DFT results

formula	symmetry	system	measured	functional	remark	result
Sc3HfCo4	Pmmm	-	-	BEEF-vdW	-	density of electronic states g(E) within roughly 0.2 eV on either side of the Fermi level 0.426 states/eV per atom; spin polarisation in the vicinity of the Fermi level 47.35 %; maximum spin magnetic moment on a single atom 0.623 μB
Zn5Ag	P4/mmm	-	-	LDA	-	density of electronic states g(E) within roughly 0.2 eV on either side of the Fermi level 0.270 states/eV per atom
MnFeSe2	P-4m2	keeping the MnFeS2 lattice	-	vdW-DF-cx	doubtful	density of electronic states g(E) within roughly 0.2 eV on either side of the Fermi level 0.602 states/eV per atom; mean carrier speed at the Fermi energy 2.108 10⁵ m/s; spin polarisation in the vicinity of the Fermi level -17.34 %; maximum spin magnetic moment on a single atom 2.539 μB
WFe2Ni	P4/mmm	at 7.5 GPa	-	PBEsol	doubtful: two programs disagree under PBEsol	density of electronic states g(E) within roughly 0.2 eV on either side of the Fermi level 0.868 states/eV per atom
Nb	Fd-3m	-	-	LDA	-	density of electronic states g(E) within roughly 0.2 eV on either side of the Fermi level 1.056 states/eV per atom
Fe3NiSi4	R3	-	-	AM05	-	density of electronic states g(E) within roughly 0.2 eV on either side of the Fermi level 0.554 states/eV per atom; spin polarisation in the vicinity of the Fermi level -58.99 %; maximum spin magnetic moment on a single atom 0.655 μB
IrCuAl6	P4/mmm	-	-	HSE06	-	density of electronic states g(E) within roughly 0.2 eV on either side of the Fermi level 0.277 states/eV per atom
YAg5Al2	I4/mmm	-	-	r2SCAN	-	density of electronic states g(E) within roughly 0.2 eV on either side of the Fermi level 0.311 states/eV per atom
Zr5Te4	I4/m	+3% uniaxial strain along [100]	-	WC	-	density of electronic states g(E) within roughly 0.2 eV on either side of the Fermi level 0.656 states/eV per atom
Pt3Se2	R32	-	-	HSEsol	-	density of electronic states g(E) within roughly 0.2 eV on either side of the Fermi level 0.324 states/eV per atom; shear modulus (VRH average) 33.85 GPa; polycrystalline Young's modulus (Hill) 94.19 GPa; elastic constant C11 209.4 GPa; elastic constant C12 134.7 GPa; elastic constant C13 90.05 GPa
Sc2AgGa	Fm-3m	-	-	HSE06	doubtful: the average over energy may be far from the value at the Fermi level itself, and can even change the other way	density of electronic states g(E) within roughly 0.2 eV on either side of the Fermi level 0.433 states/eV per atom
Ti2W7	P-3m1	keeping the Hf2W7 lattice	-	optPBE-vdW	-	density of electronic states g(E) within roughly 0.2 eV on either side of the Fermi level 0.835 states/eV per atom
AgGaS2	Pmn2_1	-	-	PBEsol	-	density of electronic states g(E) within roughly 0.2 eV on either side of the Fermi level 0.042 states/eV per atom
Au2In2Sb	P3m1	-	-	LDA	-	density of electronic states g(E) within roughly 0.2 eV on either side of the Fermi level 0.400 states/eV per atom
ScPd	-	(110) film, about 9 Å thick, with Zr for the outermost Sc	-	r2SCAN	-	density of electronic states g(E) within roughly 0.2 eV on either side of the Fermi level 0.842 states/eV per atom
CoPt3	Pm-3m	+1% uniaxial strain along [001]	CoPt3 (phase not stated): magnetic anisotropy constant 0.38 MJ/m³ (uniaxial perpendicular Ku, polycrystalline MBE film grown on silica at 300 C); unstrained CoPt3 (L1_2 ordered, Pm-3m): ordered moment 1.64 μB (for Co, bulk, chemically ordered, polarized neutron scattering)	PBEsol	-	density of electronic states g(E) within roughly 0.2 eV on either side of the Fermi level 1.378 states/eV per atom; mean carrier speed at the Fermi energy 3.339 10⁵ m/s; spin polarisation in the vicinity of the Fermi level -40.02 %; maximum spin magnetic moment on a single atom 1.911 μB; magneto-crystalline anisotropy energy per atom (positive values indicate an easy axis) 0.052 meV per atom; K_u 0.595 MJ/m³
Ti2Se	P63/mmc	-	-	HISS+SOC	-	density of electronic states g(E) within roughly 0.2 eV on either side of the Fermi level 0.299 states/eV per atom
TaRh2Al	P4/mmm	uniaxially strained by -1% along [110]	-	PBEsol	-	density of electronic states g(E) within roughly 0.2 eV on either side of the Fermi level 0.494 states/eV per atom; mean carrier speed at the Fermi energy 6.038 10⁵ m/s; strain energy 1.019 meV per atom; uniaxial stress (tension positive) -2.429 GPa
NiSi2	Fm-3m	-	-	optB88-vdW	-	density of electronic states g(E) within roughly 0.2 eV on either side of the Fermi level 0.306 states/eV per atom; mean carrier speed at the Fermi energy 7.114 10⁵ m/s
NbTaV	Imma	applied [100]–[001] shear of +3%	-	LDA	-	density of electronic states g(E) within roughly 0.2 eV on either side of the Fermi level 1.300 states/eV per atom
LaAuZnP2	P3m1	-	-	SCAN+rVV10	-	density of electronic states g(E) within roughly 0.2 eV on either side of the Fermi level 0.061 states/eV per atom
Zr2Ag3	P4/nmm	(100) plane strained biaxially by +2%	-	PBEsol	-	density of electronic states g(E) within roughly 0.2 eV on either side of the Fermi level 0.588 states/eV per atom; mean in-plane stress σ_∥ (positive = tensile) 1.537 GPa
Hf3Zr3PdSb2	P-62m	-	-	PBEsol	-	density of electronic states g(E) within roughly 0.2 eV on either side of the Fermi level 0.628 states/eV per atom
RuRh2Pd	P4/mmm	-	-	HSE12s	-	density of electronic states g(E) within roughly 0.2 eV on either side of the Fermi level 0.837 states/eV per atom; mean carrier speed at the Fermi energy 5.923 10⁵ m/s